Calculated properties

Tl3US4 [Cmmm, #65] | r2SCAN+rVV10 | average QTAIM charge of Tl: 0.61 e | average QTAIM charge of U: 2.12 e | average QTAIM charge of S: -0.99 e
Si1−xGex (x = 0.71875)/Si1−xGex (x = 0.5) heterostructure, coherently strained to (001)-oriented Si0.5Ge0.5 | HSE06 + spin-orbit coupling | barrier height for electrons going from the first layer to the second layer: -0.134 eV | barrier height for holes going from the first layer to the second layer: 0.232 eV | calculated bandgap of the first layer: 0.870 eV | calculated bandgap of the second layer: 0.968 eV
K3Fe2(PO4)3 [C2/c, #15] | r2SCAN+U | energy above the convex hull: 0.0 meV atom⁻¹ | density: 3.00 g/cm3
CaMgCu [I4mm, #107] | PET-OMat-S (machine-learned potential) | Hill shear modulus: 19.49 GPa | VRH-averaged elastic modulus E: 49.89 GPa | single-crystal elastic constant C11: 61.72 GPa | single-crystal elastic constant C12: 27.94 GPa | single-crystal elastic constant C13: 28.35 GPa | single-crystal elastic constant C33: 49.30 GPa
Fm-3m YSb(100) on F-43m InAs(100) | r2SCAN+rVV10 (remark: this method failed a lab check: work of separation) | ideal work of separation (W_sep): 1.12 J m⁻²
Sn3TeSe2 [P-3m1, #164] | DFT-HSE06 | calculated Eg^SOC: 0.14 eV
Ta5Fe6Al [Immm, #71] | DFT-r2SCAN | n(Ta 5d) per atom summed over filled states: 4.0 | normalized first moment of the occupied Ta 5d projected density of states about EF: -2.92 eV | n(Fe 3d) per atom summed over filled states: 6.9 | normalized first moment of the occupied Fe 3d projected density of states about EF: -2.19 eV | n(Al 3p) per atom summed over filled states: 2.6 | normalized first moment of the occupied Al 3p projected density of states about EF: -3.57 eV
BiS2 [P21] | r2SCAN+rVV10 and r2SCAN (remark: signs depend on the cell's orientation) | d14: -0.2 pC/N | d16: 1.1 pC/N | d21: -2.4 pC/N | d22: -5.7 pC/N | d23: 3.1 pC/N | d25: 0.1 pC/N
Cd6S2Se3Te [Pm, #6], uniaxial strain ∥ [001]: +1.6% | DFT-PBEsol | strain energy per atom: 1.201 meV atom⁻¹ | uniaxial stress (tension positive): 0.968 GPa
Zr5Si2As [I4/mcm, #140] | DFT-r2SCAN | imaginary part of the interband dielectric function at 0.5 eV: 85 | imaginary part of the interband dielectric function at 0.75 eV: 39 | imaginary part of the interband dielectric function at 1 eV: 26 | imaginary part of the interband dielectric function at 1.25 eV: 23 | imaginary part of the interband dielectric function at 1.5 eV: 20 | imaginary part of the interband dielectric function at 2 eV: 15
MnCo5 [P4/mmm, #123] | DFT-r2SCAN | electronic DOS at the Fermi energy: 0.93 per eV per atom
Gd2Zn6Ge3 [P-62m, #189] | DFT-r2SCAN | stiffness matrix element C11: 166 GPa | stiffness matrix element C12: 52.4 GPa | stiffness matrix element C13: 47.4 GPa | stiffness matrix element C33: 162 GPa | stiffness matrix element C44: 57.1 GPa